First-principles data

Calculations on Cd₂PSb₃Sn₂ (C2) with HSE06+SOC yield an intrinsic Seebeck coefficient at 300 K with DOS scattering of -452 uV/K, an intrinsic Seebeck coefficient at 600 K with DOS scattering of -214 uV/K and an intrinsic Seebeck coefficient at 900 K with DOS scattering of -140 uV/K.

Calculations on Cl₆KPuTl (Cc) with r²SCAN+U yield a minimum Pu–Cl interatomic distance of 2.60 Å, a minimum K–Cl interatomic distance of 3.19 Å and a minimum Tl–Cl interatomic distance of 3.22 Å.